At the HSE06 level, K3Sc3SeS2Te3 (Cm) (remark: doubtful: it includes the strain energy of another functional's geometry) shows a ΔH_mix relative to KScSeTe (R3m) and KScSTe (R3m) of 0.705 meV/atom.